Simulation summary

Compound  Symmetry  Case  measured  Theory  Remark  Result
Zr4CrFe3  P4/mmm, tetragonal  -  -  PBEsol+DMFT  -  electronic specific heat coefficient Cel/T 32.280 mJ/(mol K²)
NbBSe  R-3m, rhombohedral  -  -  PBEsol+DMFT  -  electronic specific heat coefficient Cel/T 1.761 mJ/(mol K²)
Ca2ScPt7P3  I-4m2, tetragonal  -  -  DFT (r2SCAN)  -  energy above the convex hull 0.0 meV/atom; cohesive energy Ec 5.62 eV atom⁻¹; DOS(EF) 0.29 per eV per atom; unrenormalised electronic heat capacity coefficient 9.0 mJ/(mol K²); D_calc 11.87 g cm⁻³; energy of formation including the spin-orbit interaction -1.121 eV atom⁻¹
Co2VO6  P-31m, trigonal  double counting: following, bands: pbesol, kelvin: 600  -  PBEsol+DMFT at 600 K  with its metals' d counts shifted unequally  electronic heat capacity coefficient by DMFT 41.4 mJ/(mol K²)
RuPt3  P4/mmm  -  -  PBEsol+DMFT  doubtful: the k-mesh, or the interpolation on it, may be too coarse  electronic specific heat coefficient Cel/T 16.324 mJ/(mol K²)
Mg2Ni4AsP3  Amm2  +5.4% shear strain between [100] and [001]  -  PBEsol+DMFT  -  electronic specific heat coefficient Cel/T 11.29 mJ/(mol K²)
MgZr3Co2  P4/mmm, tetragonal  -  -  PBEsol+DMFT  -  electronic specific heat coefficient Cel/T 20.430 mJ/(mol K²)
Ti5Ge4  Pnma  -  -  DFT (r2SCAN)  -  lattice vibrational entropy at 50 K 12.6 J/(mol K); lattice vibrational entropy at 100 K 62.1 J/(mol K); lattice vibrational entropy at 200 K 167.4 J/(mol K); lattice vibrational entropy at 298 K 245.7 J/(mol K); lattice vibrational entropy at 600 K 395.1 J/(mol K); lattice vibrational entropy at 1000 K 507.6 J/(mol K)
amorphous Ti72Ta28 oxide  -  -  -  r2SCAN+rVV10  a learned potential made the glass  S_vib(300 K) 2.16 k_B per atom; zero-point vibrational energy (ZPVE) 73.9 meV/atom
Au2MnGe  Pmma, orthorhombic  -  -  DFT (r2SCAN)  -  energy above the convex hull 113 meV/atom; cohesive energy Ec 3.60 eV atom⁻¹; DOS(EF) 0.35 per eV per atom; unrenormalised electronic heat capacity coefficient 3.28 mJ/(mol K²); D_calc 12.21 g cm⁻³; energy of formation including the spin-orbit interaction -0.124 eV atom⁻¹
Y3MgO  Pm-3m  -  -  DFT (r2SCAN)  -  lattice vibrational entropy at 50 K 14.0 J/(mol K); lattice vibrational entropy at 100 K 49.5 J/(mol K); lattice vibrational entropy at 200 K 113.0 J/(mol K); lattice vibrational entropy at 298 K 157.0 J/(mol K); lattice vibrational entropy at 600 K 241.0 J/(mol K); lattice vibrational entropy at 1000 K 303.5 J/(mol K)
Ce2BiSbSe2  P-4m2, tetragonal  -  -  r2SCAN+rVV10  -  energy above the convex hull 0.0 meV/atom; cohesive energy Ec 4.84 eV atom⁻¹; DOS(EF) 0.18 per eV per atom; unrenormalised electronic heat capacity coefficient 2.52 mJ/(mol K²); D_calc 7.65 g cm⁻³; energy of formation including the spin-orbit interaction -1.593 eV atom⁻¹
Y2ZrN2S2  Pnma, orthorhombic  -  -  PET-MAD, harmonic, at constant volume, on a structure that the potential relaxed and DFT didn't  -  harmonic heat capacity at 298 K by a learned potential 144.9 J/(mol K)
La3Bi2Ga3O12  Ia-3d, cubic  -  -  r2SCAN, harmonic, at constant volume  -  isochoric heat capacity at 298 K from r2SCAN harmonic lattice dynamics 412 J/(mol K)
Ce6PuCoTl2  Fm-3m, cubic  -  -  DFT (r2SCAN)  -  energy above the convex hull 13 meV/atom; cohesive energy Ec 3.90 eV atom⁻¹; DOS(EF) 1.25 per eV per atom; unrenormalised electronic heat capacity coefficient 29.5 mJ/(mol K²); D_calc 9.73 g cm⁻³; energy of formation including the spin-orbit interaction -0.322 eV atom⁻¹
Co8Pt  I4/mmm, tetragonal  using the Co8Ni cell parameters  -  PBEsol+DMFT  -  electronic specific heat coefficient Cel/T 104.04 mJ/(mol K²)
NiInF6  P-1, triclinic  -  -  r2SCAN+U  -  lattice vibrational entropy at 50 K 14.4 J/(mol K); lattice vibrational entropy at 100 K 49.6 J/(mol K); lattice vibrational entropy at 200 K 124.8 J/(mol K); lattice vibrational entropy at 298 K 185.6 J/(mol K); lattice vibrational entropy at 600 K 311.2 J/(mol K); lattice vibrational entropy at 1000 K 409.6 J/(mol K)
NiAgZn6  P4/mmm, tetragonal  -  -  DFT (r2SCAN)  -  energy above the convex hull 61 meV/atom; cohesive energy Ec 2.13 eV atom⁻¹; DOS(EF) 0.24 per eV per atom; unrenormalised electronic heat capacity coefficient 4.56 mJ/(mol K²); D_calc 8.49 g cm⁻³
Zr3Ga7  C2/m, monoclinic  -  -  DFT (r2SCAN)  -  energy above the convex hull 35 meV/atom; cohesive energy Ec 4.25 eV atom⁻¹; DOS(EF) 0.39 per eV per atom; unrenormalised electronic heat capacity coefficient 9.2 mJ/(mol K²); D_calc 7.24 g cm⁻³
YNi2GeP  I4mm, tetragonal  -  -  PBEsol+DMFT  -  electronic specific heat coefficient Cel/T 5.570 mJ/(mol K²)
Nd3Si2O8Cl  Pnma, orthorhombic  -  -  DFT (r2SCAN)  -  constant-volume heat capacity (Cv, 50 K) 45 J/(mol K); constant-volume heat capacity (Cv, 100 K) 118 J/(mol K); constant-volume heat capacity (Cv, 200 K) 207 J/(mol K); constant-volume heat capacity (Cv, 298 K) 255 J/(mol K); constant-volume heat capacity (Cv, 600 K) 316 J/(mol K); constant-volume heat capacity (Cv, 1000 K) 336 J/(mol K)
Heusler Ni2VAl  -  -  Sommerfeld coefficient 14.168 mJ/(mol K²) (Heusler)  DFT (r2SCAN)  -  energy above the convex hull 40 meV/atom; cohesive energy Ec 4.79 eV atom⁻¹; DOS(EF) 0.76 per eV per atom; unrenormalised electronic heat capacity coefficient 7.16 mJ/(mol K²); D_calc 6.83 g cm⁻³
CdBe2Se3  Fdd2  -  -  r2SCAN, harmonic, at constant volume  -  isochoric heat capacity at 298 K from r2SCAN harmonic lattice dynamics 129.6 J/(mol K)
RbCo2Se2  I4/mmm  (101) surface, 7.4 Å film  -  PBEsol+DMFT  -  electronic specific heat coefficient Cel/T 16.310 mJ/(mol K²)
Mg6AlO8  Fm-3m  -  -  DFT (r2SCAN)  -  energy above the convex hull 111 meV/atom; cohesive energy Ec 5.27 eV atom⁻¹; DOS(EF) 0.39 per eV per atom; unrenormalised electronic heat capacity coefficient 13.8 mJ/(mol K²); D_calc 3.43 g cm⁻³
Hf2MoPd  Fm-3m, cubic  -  -  DFT (PBEsol)  -  minimum optical phonon frequency ω_min at the Γ point (imaginary modes negative) 149.2 cm⁻¹; average linear thermal expansion coefficient at room temperature 7.642 ×10⁻⁶ K⁻¹; Grüneisen constant γ at room temperature 1.763; isobaric heat capacity at room temperature 98.24 J/(mol K); S_298.15 146.32 J/(mol K)
CaPt3Al5  Pnma  -  -  DFT (r2SCAN)  -  energy above the convex hull 0.0 meV/atom; cohesive energy Ec 5.16 eV atom⁻¹; DOS(EF) 0.32 per eV per atom; unrenormalised electronic heat capacity coefficient 6.75 mJ/(mol K²); D_calc 8.16 g cm⁻³; energy of formation including the spin-orbit interaction -1.025 eV atom⁻¹
Ag3Sn alloyed with Pt at 4 of 18 Ag positions and In at 1 of 6 Sn positions  -  -  -  DFT (r2SCAN)  it fails the test of stability  relative volume change upon formation from the pure elements -6.40 %; formation enthalpy -0.139 eV/atom; formation energy relative to competing phases 0.11 eV/atom
Pu2H2TeSe  P-3m1, trigonal  -  -  DFT (r2SCAN)  -  energy above the convex hull 12 meV/atom; cohesive energy Ec 3.94 eV atom⁻¹; DOS(EF) 0.35 per eV per atom; unrenormalised electronic heat capacity coefficient 4.92 mJ/(mol K²); D_calc 10.05 g cm⁻³; energy of formation including the spin-orbit interaction -1.265 eV atom⁻¹
Ca2Sc2Sb2P  I4/mmm  -  -  r2SCAN+rVV10  -  energy above the convex hull 98 meV/atom; cohesive energy Ec 4.37 eV atom⁻¹; DOS(EF) 0.60 per eV per atom; unrenormalised electronic heat capacity coefficient 9.80 mJ/(mol K²); D_calc 3.90 g cm⁻³; energy of formation including the spin-orbit interaction -1.224 eV atom⁻¹
TiV6Mn2  C2/m, monoclinic  -  -  DFT (r2SCAN)  -  energy above the convex hull 38 meV/atom; cohesive energy Ec 4.42 eV atom⁻¹; DOS(EF) 0.92 per eV per atom; unrenormalised electronic heat capacity coefficient 19.44 mJ/(mol K²); D_calc 6.66 g cm⁻³
Y3Zn4Ga4  Immm  -  -  DFT (r2SCAN)  -  energy above the convex hull 0.0 meV/atom; cohesive energy Ec 3.31 eV atom⁻¹; DOS(EF) 0.21 per eV per atom; unrenormalised electronic heat capacity coefficient 5.4 mJ/(mol K²); D_calc 6.47 g cm⁻³